First-principles data

At the DFT-r2SCAN level, In<sub>2</sub>Ag<sub>3</sub>Mg<sub>4</sub> (space group C2/m) shows an energy above hull of 43 meV/atom, a cohesive energy of 2.38 eV/atom, a states at Fermi level of 0.29 per eV per atom, an unenhanced Sommerfeld coefficient of 6.21 mJ/(mol K²) and a density of 6.09 g/cm³.

Measurements on AgYbSe2 (P212121) find a density of 7.64 g/cm³ (orthorhombic, AgErSe2 type, X-ray density). At the r²SCAN+rVV10 level, AgYbSe<sub>2</sub> (space group P2<sub>1</sub>2<sub>1</sub>2<sub>1</sub>) shows an energy above hull of 21 meV/atom, a cohesive energy of 3.94 eV/atom, a states at Fermi level of 0.62 per eV per atom, an unenhanced Sommerfeld coefficient of 5.88 mJ/(mol K²), a density of 7.62 g/cm³ and a formation energy with spin-orbit coupling of -1.255 eV/atom.

According to DFT-r2SCAN, Sc2RhSi3 (space group P63/mmc) has an energy above hull of 43 meV/atom, a cohesive energy of 5.46 eV/atom, a states at Fermi level of 0.29 per eV per atom, an unenhanced Sommerfeld coefficient of 4.02 mJ/(mol K²) and a density of 4.58 g/cm³.

At the DFT-r2SCAN level, LaMg3Sn2 (space group C2/m) shows an energy above hull of 83 meV/atom, a cohesive energy of 3.02 eV/atom, a states at Fermi level of 0.46 per eV per atom, an unenhanced Sommerfeld coefficient of 6.48 mJ/(mol K²), a density of 4.77 g/cm³ and a formation energy with spin-orbit coupling of -0.424 eV/atom.

At the r²SCAN+rVV10 level, PtTe2Br (space group C2/m) shows an energy above hull of 10 meV/atom, a cohesive energy of 3.58 eV/atom, a states at Fermi level of 0.40 per eV per atom, an unenhanced Sommerfeld coefficient of 3.76 mJ/(mol K²), a density of 8.44 g/cm³ and a formation energy with spin-orbit coupling of -0.422 eV/atom.

At the DFT-r2SCAN level, ordered LaAuSn<sub>0.5</sub>Si<sub>0.5</sub> (space group P3m1) shows an energy above hull of 45 meV/atom, a cohesive energy of 4.68 eV/atom, a states at Fermi level of 0.34 per eV per atom, an unenhanced Sommerfeld coefficient of 2.37 mJ/(mol K²), a density of 9.00 g/cm³ and a formation energy with spin-orbit coupling of -0.924 eV/atom.

At the DFT-r2SCAN level, Au<sub>2</sub>Rh<sub>2</sub>V (space group I4/mmm) shows an energy above hull of 78 meV/atom, a cohesive energy of 4.66 eV/atom, a states at Fermi level of 0.67 per eV per atom, an unenhanced Sommerfeld coefficient of 7.90 mJ/(mol K²), a density of 14.21 g/cm³ and a formation energy with spin-orbit coupling of -0.188 eV/atom.

At the DFT-r2SCAN level, La4CoSi (space group P-1) shows an energy above hull of 62 meV/atom, a cohesive energy of 4.46 eV/atom, a states at Fermi level of 0.78 per eV per atom, an unenhanced Sommerfeld coefficient of 11.10 mJ/(mol K²) and a density of 6.06 g/cm³.

According to DFT-r2SCAN, Ni<sub>5</sub>Y<sub>2</sub>Ge<sub>3</sub> (space group Cmc2<sub>1</sub>) has an energy above hull of 48 meV/atom, a cohesive energy of 4.90 eV/atom, a states at Fermi level of 0.71 per eV per atom, an unenhanced Sommerfeld coefficient of 16.6 mJ/(mol K²) and a density of 7.49 g/cm³.

According to DFT-r2SCAN, ScPdGa2 (space group Cmcm) has an energy above hull of 0.0 meV/atom, a cohesive energy of 4.24 eV/atom, a states at Fermi level of 0.40 per eV per atom, an unenhanced Sommerfeld coefficient of 3.76 mJ/(mol K²) and a density of 7.19 g/cm³.

At the DFT-r2SCAN level, Al<sub>11</sub>Mg<sub>3</sub> (space group Immm) shows an energy above hull of 80 meV/atom, a cohesive energy of 3.12 eV/atom, a states at Fermi level of 0.39 per eV per atom, an unenhanced Sommerfeld coefficient of 12.9 mJ/(mol K²) and a density of 2.40 g/cm³.

According to r²SCAN+rVV10, BiSnIn<sub>3</sub> (space group P2<sub>1</sub>/m) has an energy above hull of 15 meV/atom, a cohesive energy of 2.79 eV/atom, a states at Fermi level of 0.39 per eV per atom, an unenhanced Sommerfeld coefficient of 4.55 mJ/(mol K²), a density of 8.09 g/cm³ and a formation energy with spin-orbit coupling of -0.002 eV/atom.

At the DFT-r2SCAN level, TiEu<sub>3</sub>O<sub>6</sub> (space group Cmc2<sub>1</sub>) shows an energy above hull of 0.0 meV/atom, a cohesive energy of 6.18 eV/atom, a states at Fermi level of 1.02 per eV per atom, an unenhanced Sommerfeld coefficient of 24.0 mJ/(mol K²) and a density of 6.69 g/cm³.

According to DFT-r2SCAN, MnNa<sub>3</sub>Sb<sub>2</sub>Se<sub>6</sub> (space group C2/m) has an energy above hull of 35 meV/atom, a cohesive energy of 3.03 eV/atom, a states at Fermi level of 0.48 per eV per atom, an unenhanced Sommerfeld coefficient of 13.6 mJ/(mol K²), a density of 4.78 g/cm³ and a formation energy with spin-orbit coupling of -0.801 eV/atom.

At the r²SCAN+rVV10 level, InNiBa<sub>2</sub> (space group Cm) shows an energy above hull of 150 meV/atom, a cohesive energy of 3.18 eV/atom, a states at Fermi level of 0.84 per eV per atom, an unenhanced Sommerfeld coefficient of 7.92 mJ/(mol K²) and a density of 4.78 g/cm³.

According to DFT-r2SCAN, Al<sub>2</sub>Ga<sub>3</sub>Ca<sub>2</sub> (space group C2/m) has an energy above hull of 83 meV/atom, a cohesive energy of 3.23 eV/atom, a states at Fermi level of 0.28 per eV per atom, an unenhanced Sommerfeld coefficient of 4.62 mJ/(mol K²) and a density of 3.88 g/cm³.